Simulation summary

* inverse spinel nickel(II) aluminate (space group #74): r²SCAN+U AFM ordering temperature (TN) 7.9 K, magnetic ordering temperature in the mean-field approximation 20 K, Weiss constant θ -37 K, magnon band width 6.1 meV, maximum magnon velocity v_max 2.2 km/s
* Gd2CN2O2 (space group P-3m1), +0.75% biaxial strain in the (0001) plane: DFT (PBEsol) volume 14.4 Å^3/atom
* orthorhombic HfZr3Ru4 (space group #47): DFT (r2SCAN) ρλ along the worst axis 19.4 ×10⁻¹⁶ Ω m²
* monoclinic LaMoO4Br (space group #7): DFT (r2SCAN) (remark: signs depend on the cell's orientation) purely electronic Pockels coefficient r42 0.29 pm/V, purely electronic Pockels coefficient r33 -0.33 pm/V, purely electronic Pockels coefficient r23 0.28 pm/V, purely electronic Pockels coefficient r13 0.17 pm/V, purely electronic Pockels coefficient r62 -0.02 pm/V, purely electronic Pockels coefficient r21 -0.02 pm/V
* tetragonal Ti2Pt2GaBi (space group #122): DFT (r2SCAN) electron DOS mass mde 1.5 m₀, NC (300 K) 4.7e+19 cm^-3, energy separation to the next conduction band 0.00 eV, effective mass (holes) 1.6 m₀, m*_DOS,h 4.8 m₀, effective density of states in the valence band at room temperature 2.6e+20 cm^-3
* tetragonal Zr4NbZn3 (space group #123): DFT (r2SCAN) average net Bader charge per Zr atom 0.99 e, average net Bader charge per Nb atom -0.75 e, average net Bader charge per Zn atom -1.07 e
* Ti3Se4 (space group P63/m): DFT (r2SCAN) electric field gradient Vzz at Ti 2.45 ×10²¹ V/m², (Vxx − Vyy)/Vzz at the Ti site 0.44, Ti quadrupolar coupling constant CQ (absolute value) 14.6 MHz, highest NQR transition frequency for Ti 3.07 MHz
* monoclinic ZrSnS2TeSe (space group #9), superlattice with 1/1 periodicity: DFT (PBEsol) average distance from Se to its 3 nearest neighbors 2.717 Å, average distance from Te to its 3 nearest neighbors 2.946 Å